Simulation summary

Ba3YScS6 (R-3c), (12-32) surface, ending in YS (out of Y2S3) over S / r2SCAN+rVV10 / γ_surf 0.82 J m-2
Sr2AgAs2O8 (C2/m), (010) face, terminated by half a plane of O, with Sr2AgAs2O4 beneath / r²SCAN / γ_surf 0.63 J m-2
CdRb2Cl2Br2 (I4/mmm), (001) face, d_slab = 8.4 Å / BEEF-vdW (remark: doubtful: it includes the strain energy of another functional's geometry) / γ_surf 0.13 J m-2
LaNa3O3 (Pm-3m), (210) face / r²SCAN / γ_surf 0.81 J m-2
GaNiGe (F-43m), (331) face, spin-unpolarized / r²SCAN / γ_surf 1.22 J m-2
ordered MnGe0.25Si0.75 (Pm), (10-1) face / r²SCAN / γ_surf 1.44 J m-2
NpAuN (P4/nmm), (102) face / r²SCAN / γ_surf 0.92 J m-2
BeSiAsP (I212121), (101) face / r²SCAN / γ_surf 1.16 J m-2
Cu5PdY6 (Cmmm), (010) face, d_slab = 14.6 Å / PBEsol / γ_surf 1.19 J m-2
ZrBe2Y2O7 (C2/c), (110) face / r²SCAN / γ_surf 0.86 J m-2
WNiB (Pnma), (210) surface, no spin / PBEsol / γ_surf 3.16 J m-2
MoCa3O6 (R-3), (21-34) face, Ca-terminated, with CaO3 beneath / r²SCAN / γ_surf 0.96 J m-2